Calculated properties

Crystal & Symmetry & Functional & Result \\
\hline
Al$_2$InN$_2$Sb & Cm & HSE06 & unit cell volume 218.1 Å³; number of formula units Z 2 \\
ZrTaW2Si8 & C222 & PBE & unit cell volume 353.8 Å³; number of atoms in the cell 24; volume per atom 14.74 Å³ \\
Zr$_2$ON$_2$ & C2/m & r2SCAN & unit cell volume (Z = 4) 281.0 Å³ \\
ZrSiC$_2$ & P6$_3$mc & AM05 & unit cell volume 105.1 Å³; number of atoms in the cell 8; volume per atom 13.14 Å³ \\
MgVCo2 & P4/mmm & PET-OMat-S (machine-learned potential) & unit cell volume (Z = 1) 51.82 Å³; volume per atom 12.95 Å³ \\
rock-salt PbTe & - & rev-vdW-DF2 & unit cell volume (Z = 4) 287.7 Å³ \\
Bi$_5$Cs$_4$Se$_{10}$ & C2/m & r²SCAN+rVV10 & unit cell volume (Z = 2) 1313 Å³ \\
Ni$_5$Cr & Cmmm & r²SCAN+rVV10 & unit cell volume (Z = 2) 128.5 Å³ \\